LaCoRhAs2 (P4/nmm, #129) / DFT (r2SCAN) / magnetic moment 0.22 μB per atom
Al2SeO6 (P21212, #18) / hybrid DFT (HSE06) / magnetic moment 0.00 μB per atom
Mg4W2O9 (C2/c, #15) / r2SCAN+U / magnetic moment 0.13 μB per atom
Mg4Mn4Si3Ge (I4mm, #107) / PBEsol+SOC (remark: not the ground state) / magnetic moment 0.64 μB per atom
Sr5Cr2N6 (C2/c, #15) / DFT (r2SCAN) / magnetic moment 0.00 μB per atom
Ni2Te2BrCl (Pmm2, #25) / r2SCAN+rVV10 / magnetic moment 0.02 μB per atom
CrSbS2 (Pc) / r2SCAN+rVV10 / magnetic moment 0.00 μB per atom
BaCeTi2O5 (P4/mmm, #123) / r2SCAN+U / magnetic moment 0.00 μB per atom
K3Th2PuSe6 (C2/m, #12) / r2SCAN+rVV10 / magnetic moment 0.00 μB per atom
C14H24Cu2O22 (P-1, #2) / r2SCAN+rVV10 / magnetic moment 0.02 μB per atom
NaPdSnO4 (Imma, #74) / DFT (r2SCAN) / magnetic moment 0.00 μB per atom
TlMnTeO6 (P312, #149) / DFT (r2SCAN) / magnetic moment 0.25 μB per atom
ZrSnTe4 (Cmc21, #36) / r2SCAN+rVV10 / magnetic moment 0.00 μB per atom
Hf4CoN2 (Cmcm, #63) / DFT (r2SCAN) / magnetic moment 0.00 μB per atom
zinc-blende BSb / r2SCAN+rVV10 / magnetic moment 0.00 μB per atom
Co2NiIr (P2/m) / DFT (r2SCAN) / magnetic moment 1.26 μB per atom